Simulation summary

According to HSE06, monoclinic copper zinc gallium sulfide (Cu2ZnGa2S5) (space group No. 8) (-1.2% biaxial strain in the (010) plane) has a calculated band gap of 1.75 eV.

According to HSE03, Au3In (space group Pmmn) has a calculated band gap of 0.00 eV.

At the HSE06 level, monoclinic cerium manganese iron boride (CeMnFeB6) (space group No. 12) shows a calculated band gap of 0.00 eV.

According to HSE06, rhombohedral CaAl2As2O7 (space group No. 167) has a calculated band gap of 5.57 eV.

At the PBEsol level, monoclinic CuAgSbO3 (space group No. 7) (at 10 GPa) shows a calculated band gap of 1.28 eV.

According to HSE06, orthorhombic cesium cadmium scandium fluoride (CsCdScF6) (space group No. 74) has a calculated band gap of 6.63 eV.

According to r2SCAN+U+rVV10, monoclinic thallium calcium titanium chloride (TlCaTiCl6) (space group No. 15) has a calculated band gap of 1.67 eV.

At the HSE06 level, Eu2Sc2Ge2O (space group I4/mmm) shows a calculated band gap of 0.00 eV.